Computed values

- Sn$_{5}$Ir$_{4}$ (P$\bar{4}$c2): r2SCAN unit cell volume (Z = 4) 720.0 Å³, volume per atom 20.00 Å³